Calculated properties

Calculations on LaMo2B6 (space group Immm) with DFT-r2SCAN yield a field gradient Vzz (La) of 11.1 ×10²¹ V/m², a field gradient's asymmetry (La) of 0.55, a quadrupole coupling size (La) of 55.4 MHz, a highest NQR line (La) of 11.5 MHz, a field gradient Vzz (Mo) of 8.63 ×10²¹ V/m² and a field gradient's asymmetry (Mo) of 0.52.
Calculations on Mo2Si4O7(PO4)4 (space group P-1) with r2SCAN+U yield an isochoric specific heat at 298 K of 0.639 J/(g K).
With r2SCAN+U+rVV10 shifted to the HSE06 gap, we obtain for O3-NiO2 a refractive index at long wavelengths of 2.93, an electronic permittivity of 8.61, a refractive index at 589 nm of 3.29, a birefringence at long wavelengths of 0.664, a birefringence at 589 nm of 0.816 and a Abbe number of 6.2.
With r2SCAN with HSE06 band edges, we obtain for Cl on O's site in AlAsO4 (space group P3121) (site 6c at 0.12 0.71 0.79) a zero phonon line (hole capture at charge -1) of 4.03 eV, a relaxation energy (hole capture at charge -1) of 1.11 eV, a mean phonon energy (hole capture at charge -1) of 64 meV, a classical barrier to nonradiative capture (hole capture at charge -1) of 1.93 eV, an emission peak if radiative (hole capture at charge -1) of 2.92 eV and an emission width at 300 K (hole capture at charge -1) of 0.68 eV.
With DFT-r2SCAN, we obtain for Mo4AlC2As (space group P-6m2) (on the lattice of Nb4AlC2As) a mean distance to the nearest neighbour of 2.323 Å and a mean distance from the Mo site to its 3 nearest neighbours of 2.162 Å.
With DFT-r2SCAN, we obtain for orthorhombic perovskite PrGaO3 a highest polar longitudinal frequency of 653 cm-1.
With DFT-r2SCAN, we obtain for a (111)-oriented surface of L12 MnPt3 (outermost layer MnPt3, subsurface MnPt3) a work function of 5.14 eV.
Calculations on CaPd5 (space group P6/mmm) with r2SCAN with the coupling to phonons yield a Sommerfeld coefficient γ in r2SCAN, with any correction for spin-orbit coupling of 17.67 mJ/(mol K²).
With HSE06+BSE, we obtain for SrTa2O6 (space group C2/m) a binding energy of the lowest direct exciton of 1.084 eV, an energy of the lowest bright exciton of 4.822 eV and a refractive index at 589 nm with excitons of 2.027.
Calculations on Zr5PdSb3 (space group P63/mcm) with DFT-r2SCAN yield an elastic constant (C11) of 220 GPa, an elastic constant (C12) of 94.0 GPa, an elastic constant (C13) of 64.1 GPa, an elastic constant (C33) of 240 GPa and an elastic constant (C44) of 50.4 GPa.
Calculations on CsSm2CuSe4 (space group Cmcm) with r2SCAN+rVV10 (remark: 4f levels left out) yield an energy above hull of 0.0 meV/atom and a density of 6.06 g/cm³.
Calculations on CaGaIrO6 (space group P-31c) with DFT-r2SCAN yield a net moment of 0.00 μB/atom.
With r2SCAN+rVV10, we obtain for MgHg2S3 (space group Imm2) a density of 5.90 g/cm³, an energy above competing phases of 54 meV/atom and a cohesive energy of 2.76 eV/atom.
Calculations on Li on Cd's site in Cu2CdGeSeS3 (space group Cm) with r2SCAN with HSE06 band edges yield a transition level above valence band (0/-1) of 0.07 eV and a transition level below conduction band (0/-1) of 1.34 eV.
With DFT-r2SCAN, we obtain for V4Pt5Au (space group P4/mmm) an energy of formation of -0.54 eV/atom.
Calculations on TiMnRhGe (space group F-43m) with DFT-r2SCAN (remark: without LO-TO splitting) yield a top optical phonon of 266 cm-1.
Calculations on RbHI2 (space group I4/mcm) with DFT-PBEsol yield a lowest optical phonon at the zone centre (negative if imaginary) of 21.43 cm⁻¹, a mean electronic relative permittivity of 3.496, a long-wavelength refractive index (mean over directions) of 1.870 and a birefringence (extraordinary less ordinary index) of -0.284.
Calculations on KRh4Sb12 (space group Im-3) with DFT-r2SCAN yield a spin polarisation of the current, negative for the minority spin of 0.00 %, a lowest plasma frequency of any direction of 1.64 eV, a highest plasma frequency of any direction of 1.64 eV, a resistivity times mean free path of 48.9 10⁻¹⁶ Ω m², a resistivity times mean free path, along the best axis of 48.9 10⁻¹⁶ Ω m² and a resistivity times mean free path, along the worst axis of 48.9 10⁻¹⁶ Ω m².
Calculations on TiGeO4 (space group I-4m2) with DFT-r2SCAN (remark: signs depend on the cell's orientation) yield an ions' part of the Pockels coefficient (r51) of 6.06 pm/V and an ions' part of the Pockels coefficient (r13) of 2.70 pm/V.
With r2SCAN+rVV10, we obtain for CsZnGaAs2 (space group C2/m) a distance to the next valence band of 0.09 eV.
Calculations on chalcopyrite BeSiN2 (-1% biaxial strain in the (110) plane) with r2SCANh yield a calculated band gap of 4.86 eV.
Calculations on CrZnAl2 (space group P4/mmm) with DFT-r2SCAN yield a quadrupole coupling size (Zn) of 6.14 MHz, a highest NQR line (Zn) of 1.84 MHz, a field gradient Vzz (Al) of 1.47 ×10²¹ V/m², a field gradient's asymmetry (Al) of 0.40, a quadrupole coupling size (Al) of 5.20 MHz and a highest NQR line (Al) of 1.52 MHz.
With Stillinger-Weber (force field), we obtain for Cd2HgSTe2 (space group Imm2) a volume of 30.7 Å³/atom.
With r2SCAN with HSE06 band edges, we obtain for the Rh vacancy in Sr2RhSbO6 (space group P21/c) (in the growth that favours it most) (remark: further charges may be stable) a formation energy with Fermi level in mid gap of 3.01 eV.
With DFT-HSE06, we obtain for K2TlVCl6 (space group P-1) a sizes of the largest moments within atomic spheres (V) of 1.75 μB.
Calculations on CsAg7Bi8F32 (space group Imm2) with r2SCAN0 yield an energy of formation of -2.21 eV/atom.
With DFT-r2SCAN, we obtain for Hf2IrCu (space group P21/m) a volume of 17.5 Å³/atom.
Calculations on KTlMoCl6 (space group P-31c) with r2SCAN+U+rVV10 yield a mean electron mass of 8.20 m_e.
With DFT-r2SCAN, we obtain for Cu3Zn2Al8 (space group Cmmm) a permittivity at 633 nm (ε1) of 6.6 and a permittivity at 633 nm (ε2) of 44.
Calculations on Pm-3m VRh3(110) on I-42d SiO2(110) with r2SCAN+rVV10 yield a shortest distance across of 1.79 Å.
With r2SCAN+rVV10, we obtain for glassy TiO2-BaO (49 mol% BaO, balance TiO2) (remark: a learned potential made the glass) a harmonic heat capacity (500 K) of 0.488 J/(g K) and a harmonic heat capacity (600 K) of 0.503 J/(g K).
With r2SCAN+rVV10, we obtain for BaGa2Bi2 (space group I4/mmm) a volume of 29.2 Å³/atom.